DFT results

Compound; Space group; Case; Method; Result
AlBN2; P-4m2; -; PBEsol; bulk elastic modulus 268 GPa
Lu4BiO4I; Cmmm; -; optB86b-vdW; total magnetic moment per atom 0.00 μ_B/atom
Bi2SSe2; R-3m; sheet, 2L; MACE-MPA-0+D3(BJ) (machine-learned potential); cleavage energy 0.37 J/m^2
AlThTe3; R-3; -; r²SCAN+rVV10; formation energy per atom -0.90 eV/atom